{"compound": "Mg3CoO4", "space_group": "Cmmm", "method": "r2SCAN+U", "rms vibrational amplitude of magnesium along a single axis at T = 0 K [Å]": 0.047, "rms vibrational amplitude of cobalt along a single axis at T = 0 K [Å]": 0.038, "rms vibrational amplitude of oxygen along a single axis at T = 0 K [Å]": 0.051}
{"compound": "monoclinic Sr-Pd-In compound Sr2Pd2In", "space_group": "C2/c", "method": "DFT-r2SCAN", "rms vibrational amplitude of strontium along a single axis at T = 0 K [Å]": 0.046, "rms vibrational amplitude of palladium along a single axis at T = 0 K [Å]": 0.044, "rms vibrational amplitude of indium along a single axis at T = 0 K [Å]": 0.040}
{"compound": "tetragonal sodium uranium molybdenum oxide Na4UMo4O16", "space_group": "I41/a", "method": "r2SCAN+U", "rms vibrational amplitude of sodium along a single axis at T = 0 K [Å]": 0.068, "rms vibrational amplitude of uranium along a single axis at T = 0 K [Å]": 0.029, "rms vibrational amplitude of molybdenum along a single axis at T = 0 K [Å]": 0.037, "rms vibrational amplitude of oxygen along a single axis at T = 0 K [Å]": 0.064}
{"compound": "orthorhombic cadmium zinc cobalt fluoride CdZnCo2F8", "space_group": "Cmmm", "method": "r2SCAN+U", "rms vibrational amplitude of cadmium along a single axis at T = 0 K [Å]": 0.039, "rms vibrational amplitude of zinc along a single axis at T = 0 K [Å]": 0.043, "rms vibrational amplitude of cobalt along a single axis at T = 0 K [Å]": 0.042, "rms vibrational amplitude of fluorine along a single axis at T = 0 K [Å]": 0.066}
{"compound": "rhombohedral iron bromide FeBr3", "space_group": "R-3", "method": "r2SCAN+U+rVV10", "rms vibrational amplitude of iron along a single axis at T = 0 K [Å]": 0.049, "rms vibrational amplitude of bromine along a single axis at T = 0 K [Å]": 0.049}
{"compound": "orthorhombic Fe-Pd compound FePd5", "space_group": "Cmmm", "method": "DFT-r2SCAN", "rms vibrational amplitude of iron along a single axis at T = 0 K [Å]": 0.045, "rms vibrational amplitude of palladium along a single axis at T = 0 K [Å]": 0.036}
{"compound": "tetragonal GdPS4", "space_group": "I41/acd", "method": "DFT-r2SCAN", "rms vibrational amplitude of gadolinium along a single axis at T = 0 K [Å]": 0.037, "rms vibrational amplitude of phosphorus along a single axis at T = 0 K [Å]": 0.047, "rms vibrational amplitude of sulfur along a single axis at T = 0 K [Å]": 0.056}